1. Na5LaMo4O16 (I41/a): r²SCAN bulk modulus 51 GPa
2. nickel tungstate (C2/m): r2SCAN+U vibrational free energy (50 K) 73 meV/atom, vibrational free energy (100 K) 71 meV/atom, vibrational free energy (200 K) 62 meV/atom, vibrational free energy (298 K) 46 meV/atom, vibrational free energy (600 K) -38 meV/atom, vibrational free energy (1000 K) -204 meV/atom
3. Cu2MgSiSeS3 (Cm), point defect F_Se, growth conditions most conducive to defect formation: r2SCAN with HSE06 band edges formation energy with Fermi level at valence band top (charge +1) 0.88 eV, formation energy with Fermi level at valence band top (charge 0) 2.87 eV, formation energy with Fermi level at valence band top (charge -1) 4.24 eV
4. Mg4Cd3Hg3S2Se8 (Pm): mBJ hole mass (harmonic mean over directions) 0.471 m_e, median energy of the optical transitions 6.156 eV
5. V2Al3 (C2/m): r²SCAN largest atomic moment 1.21 μB, magnetisation 0.00 T, size of the spin polarisation at Fermi level 0.00 %, lead of parallel spins over the best other order -32 meV per magnetic atom
6. BiXeF7 (P21/c): r2SCAN+rVV10 field gradient Vzz (Bi) 27.3 ×10²¹ V/m², field gradient's asymmetry (Bi) 0.05, quadrupole coupling size (Bi) 279 MHz, highest NQR line (Bi) 46.5 MHz, field gradient Vzz (Xe) 260 ×10²¹ V/m², field gradient's asymmetry (Xe) 0.01
7. Y3Rh2Ga (P4/mmm): r²SCAN mean Bader charge (Y) 1.58 e, mean Bader charge (Rh) -1.72 e, mean Bader charge (Ga) -1.30 e
8. molybdenum tetraphosphide (C2/c): r²SCAN interband ε2 (0.5 eV) 1.8, interband ε2 (0.75 eV) 4.3, interband ε2 (1 eV) 4.3, interband ε2 (1.25 eV) 5.3, interband ε2 (1.5 eV) 10, interband ε2 (2 eV) 15
9. CsK2LaBr6 (R3): r2SCAN+rVV10 shifted to the HSE06 gap refractive index at long wavelengths 1.63, electronic permittivity 2.67, refractive index at 589 nm 1.66, birefringence at long wavelengths 0.001, birefringence at 589 nm 0.001, Abbe number 37
10. amorphous Hf0.85Ba0.15O1.85: r2SCAN+rVV10 (remark: a learned potential made the glass; this method failed its lab check; its conductivities tend to be low) Allen-Feldman thermal conductivity at 300 K 0.710 W/(m K), thermal diffusivity at 300 K 0.303 mm²/s
11. SrAg2P4O12 (P4/nbm): r²SCAN gap slope with pressure -10.0 meV/GPa, calculated gap slope with log volume 0.77 eV, calculated least direct gap slope with log volume 0.87 eV, hydrostatic bulk modulus 76.7 GPa
12. CaRu2Al10 (Cmcm): r²SCAN electrons per atom (filled shells, Ru 4d) 7.7, band centre from the Fermi level (filled shells, Ru 4d) -2.62 eV, electrons per atom (filled shells, Al 3p) 2.2, band centre from the Fermi level (filled shells, Al 3p) -3.81 eV
13. Sr2SnGeP4 (I-4): MACE-MPA-0 (machine-learned potential) lowest optical phonon at the zone centre (negative if imaginary) 54.50 cm⁻¹
14. ZrTi3Ta6Si8 (P1): r2SCAN+SOC (remark: doubtful: it includes the strain energy of another functional's geometry) formation energy -0.7 eV per atom
15. Na2CeSnBr8 (P2/m): r2SCAN+rVV10 net magnetic moment 0.1 μB per atom
16. VCrB4 (Pmmm): r2SCAN+rVV10 density of states within about 0.4 eV of the Fermi level 0.358 states/eV per atom, spin polarisation near the Fermi level 4.88 %, largest spin moment on one atom 1.963 μB, energy of mixing from VB2 and CrB2 in the P6/mmm structure 1.136 meV/atom
17. Zr2RhGa2 (C2/m): r²SCAN volume 18 Å³ per atom
18. α-tin tungstate: HSE06 net magnetic moment 0.0 μB per atom
19. Ba2YGaS5 (Cmc21): r2SCAN+rVV10 and r2SCAN electron Frohlich coupling 1.53, electron polaron binding 48 meV, electron polaron mass 0.48 m_e, hole Frohlich coupling 2.47, hole polaron binding 80 meV, hole polaron mass 1.8 m_e
20. alpha-TiAu, point defect Ag_Au, Ag doping level: 12.5%: mBEEF density of states within about 0.4 eV of the Fermi level 0.545 states/eV per atom
21. CaSc4O6 (C2/m): RPBE adsorption energy of N by RPBE -2.74 eV
22. ordered Hf0.6Ti0.4N (I4/mmm), (001) slab, 11.0-Å-thick slab: mBEEF density of states within about 0.2 eV of the Fermi level 0.434 states/eV per atom
23. Ni2PtAg3Bi6 (R-3), -1% biaxial strain in the (0001) plane: PBEsol+DMFT largest lasting moment of a d shell in the paramagnet 0.051 μB, largest instantaneous moment of a d shell 0.952 μB, mass enhancement of the quasiparticles 1.093
24. LiMnF5 (Pmmn): r2SCAN + SOC orbital moments (spins along b, Mn) -0.023 μB
25. AgMg2NpO6 (R3): r²SCAN mean electron effective mass 34.00 electron masses
26. ZrTi2VC4 (C2/m), biaxially strained by -3.6% in the (001) plane: r²SCAN (remark: doubtful: the average over energy may be far from the value at the Fermi level itself, and can even change the other way) density of states within about 0.2 eV of the Fermi level 0.263 states/eV per atom
27. CsTbZnSe3 (Cmcm), Tb on Zn's site, in the growth that favours it most: r2SCAN+rVV10 with HSE06 band edges (remark: further charges may be stable) formation energy with Fermi level in mid gap 1.57 eV
28. Cs5PdAuO2 (P4/mmm): r2SCAN+rVV10 states at Fermi level with spin-orbit coupling 0.70 per eV per atom
29. HfNiSi (F-43m): r²SCAN mean electron effective mass 0.66 electron masses
30. Ni6Cu5In (P2/m): r²SCAN nearest neighbours (Ni–Ni) 2.45 Å, nearest neighbours (Ni–Cu) 2.46 Å, nearest neighbours (Cu–Cu) 2.47 Å, nearest neighbours (Ni–In) 2.55 Å
31. dizirconium silicide (Pnma): r²SCAN resistivity times mean free path along worst axis 25.2 ×10⁻¹⁶ Ω m²
32. Na2BeSiO4 (P21/c), point defect Si_Be: r2SCAN with HSE06 band edges (remark: further charges may be stable) transition level above valence band (+2/0) 4.56 eV, transition level below conduction band (+2/0) 1.96 eV